Calculated properties

| compound | space group | system | method | γ [mJ/(mol K²)] |
|---|---|---|---|---|
| BaLaTi2O6 | P4/mmm | P = 10 GPa | PBEsol+DMFT | 10.39 |
| Ti6Cd2C | Fm-3m | on the lattice of Ti6Al2C | PBEsol+DMFT | 46.791 |
| MnFe4Co4Ni | P4mm | uniaxial strain ε = -3% along [110] | PBEsol+DMFT | 140.5 |
| WCo8 | I4/mmm | - | PBEsol+DMFT | 69.147 |
| Zr2Co2Ag | C2/m | - | PBEsol+DMFT | 13.695 |
| Rh3Al | Pm-3m | - | PBEsol+DMFT | 9.276 |
| NiAs-type NbS | - | - | PBEsol+DMFT | 3.616 |
| Fe6AlGe2 | P-62m | - | PBEsol+DMFT | 199.08 |
| PdNi4S8(001) surface | F-43m | t_film = 9.4 Å | PBEsol+DMFT | 17.95 |
| WRh2Cu | Pmmm | - | PBEsol+DMFT | 5.216 |
| D019 Fe3Ge | - | uniaxial strain ε = +1.2% along [0001] | PBEsol+DMFT | 99.76 |
| HfTiAg | P4/mmm | - | PBEsol+DMFT | 3.549 |